formula	space group	functional	result
rubidium germanium iodide	Cc, monoclinic	r2SCAN+rVV10	magnetic moment 0.00 μB/atom
YZn$_3$N$_3$	P6$_3$/mmc, hexagonal	r2SCAN	density 6.30 g/cm³; energy above competing phases -42 meV/atom; cohesive energy 3.89 eV/atom